r²SCAN+rVV10 gives the interface between TiN(001) and brookite-type TiO2(110) (remark: this method failed a lab check: a work of adhesion's change between two substrates) a W_sep of 1.38 J/m², a W_adh (upper limit 2 × metal surface energy) of 1.38 J/m² and a Young's contact angle of 103 deg.